DFT results

formula	symmetry	theory	result
Sc2Ga2Te	R-3m	r2SCAN	mean Bader atomic volume of scandium 12.3 Å^3; mean Bader atomic volume of gallium 22.4 Å^3; mean Bader atomic volume of tellurium 37.4 Å^3
PuCl3	P63/m	r2SCAN+U	mean Bader atomic volume of plutonium 19.3 Å^3; mean Bader atomic volume of chlorine 26.5 Å^3
Ca2Ge2Bi	P4/mbm	r2SCAN+rVV10	mean Bader atomic volume of calcium 14.8 Å^3; mean Bader atomic volume of germanium 30.2 Å^3; mean Bader atomic volume of bismuth 36.9 Å^3
Ca4Ni3Zn	Pmm2, #25	r2SCAN	mean Bader atomic volume of calcium 16.1 Å^3; mean Bader atomic volume of nickel 29.4 Å^3; mean Bader atomic volume of zinc 30.3 Å^3